Calculated properties

LDA predicts that L12 FePd3 (no spin) (remark: doubtful: it includes the strain energy of another functional's geometry) has a total energy with respect to the ferromagnetically initialised solution of 884.0 meV per Fe atom.